First-principles data

rhombohedral LaNiRh2 (No. 166) by DFT (r2SCAN) → heat of formation -0.51 eV/atom
rhombohedral AlGaSe2Te (No. 160) by HSE06+D3(BJ) → calculated lowest direct bandgap 0.782 eV
rhombohedral B6O (No. 166), O-site F by r2SCAN with HSE06 band edges → ZPL energy for hole capture by the 0 charge state 2.40 eV, Franck-Condon shift dFC for capture of a hole by a center of charge 0 0.17 eV, average phonon energy for hole capture in charge state 0 76 meV, Huang–Rhys factor (lower bound) for hole capture in the 0 charge state 2.3, classical barrier for nonradiative hole capture in charge state 0 7.15 eV, emission peak energy for radiative hole capture in charge state 0 2.23 eV
CaCu5-type YFe5 (No. 191) by DFT (r2SCAN) → ε2 at 3 eV excluding the intraband (Drude) term 15, ε2 at 5 eV excluding the intraband (Drude) term 6.6